First-principles data

[r2SCAN meta-GGA] Co₂LaNi (R3m, No. 160): magnetic moment = 0.00 μB per formula unit
[r²SCAN+rVV10] Ca₂Cl₅Na (Cmcm, No. 63): magnetic moment per formula unit = 0.00 μB
[r²SCAN+U] FeO₂Rb (Pna2₁, No. 33): total magnetic moment per formula unit = 0.00 Bohr magnetons
[r²SCAN+U] CoPtAsO6 (P-31c): net moment per formula unit = 4.00 μB
[DFT (PBEsol)] CeCuSb2 (P4/nmm): net magnetic moment = 0.42 μB/formula unit
[r²SCAN+U] Ag₃FeO₉RhSc₃ (P3m1, No. 156): net moment per formula unit = 0.00 μB
[PBE+U] CsF₆KMn (F-43m, No. 216) (remark: another spin order may be lower): magnetic moment = 3.00 μB/formula unit
[r2SCAN meta-GGA] Mg₃O₆Os (R-3, No. 148): net magnetic moment = 2.0 μB/formula unit